Sc5HfN4 (C2/m, no. 12)
functional: DFT (r2SCAN)
unit cell volume (Z = 2): 279.4 Å³
volume per atom: 13.97 Å³

YFeGe2 (R-3m, no. 166)
functional: DFT (r2SCAN)
remark: not the ground state; doubtful
unit cell volume (hexagonal axes): 219.8 Å³
number of formula units Z: 3
volume per atom: 18.32 Å³